Calculated properties

At the DFT (r2SCAN) level, EuRu2Ge2(101) surface (space group I4/mmm) (outermost layer half a layer of Eu, subsurface Ru) shows a surface energy per unit area of 1.9 J/m^2.

At the DFT (r2SCAN) level, gamma-brass Au5Zn8(110) surface (outermost layer AuZn, subsurface Au2Zn2) shows a surface energy per unit area of 1.0 J/m^2.

At the DFT (r2SCAN) level, Ta2CuZn3(10-13) surface (space group P6_3/mmc) shows a surface energy per unit area of 2.2 J/m^2.

At the DFT (r2SCAN) level, Nb5InC2(015) surface (space group Immm) shows a surface energy per unit area of 2.3 J/m^2.

According to DFT (r2SCAN), the (10-4) surface of dicalcium diborate (Ca2B2O5) (space group P2_1/c) (outermost layer O, subsurface 2 O) has a surface energy per unit area of 0.5 J/m^2.

According to r2SCAN+rVV10, RuIr4Te6Se4(401) surface (space group C2/m) has a surface energy per unit area of 0.8 J/m^2.

At the DFT (r2SCAN) level, the (11-1) surface of Ca2AuTaO6 (space group P21/m) (remark: may be polar) shows a surface energy per unit area of 1.3 J/m^2.

At the r2SCAN+U level, the (001) surface of Ni2GaO2(BO3) (space group Pbam) shows a surface energy per unit area of 1.2 J/m^2.

According to DFT (r2SCAN), the (11-21) surface of Ba2Cu3Si (space group P6/mmm) has a surface energy per unit area of 0.6 J/m^2.

According to DFT (r2SCAN), NaLi3Sr2Cd12(0001) surface (space group P-6m2) has a surface energy per unit area of 0.6 J/m^2.

At the DFT (r2SCAN) level, BaMg2As2(100) surface (space group I4/mmm) (8.6 Å film) shows a surface energy per unit area of 0.9 J/m^2.

According to DFT (r2SCAN), quadruple perovskite EuCu3Fe4O12(301) surface has a surface energy per unit area of 1.4 J/m^2.